First-principles data

LiTaSiO5 (C2/c, #15)
functional: r²SCAN
cohesion energy calculated with SO coupling: 6.47 eV per atom

Hf2ON2 (P21/m)
functional: r²SCAN
cohesion energy calculated with SO coupling: 7.25 eV per atom